We ran BLYP on orthorhombic GaAlPN (space group Pmm2) and found that its unit cell volume (Z = 1) is 65.75 Å³.

We ran PET-OMat-S (machine-learned potential) on CuAu-ordered Ga2SbAs (space group P-4m2) and found that its cell volume (4 atoms) is 107.5 Å³ and its volume per atom is 26.86 Å³.

We ran DFT-PBE on monoclinic Sn3Ge4Si2C (space group Cm) and found that its unit cell volume is 471.3 Å³, its number of atoms in the cell is 20 and its volume per atom is 23.57 Å³.

We ran DFT (r2SCAN) on monoclinic Sm2Ge2O7 (space group C2/m) and found that its cell volume (22 atoms) is 325.8 Å³.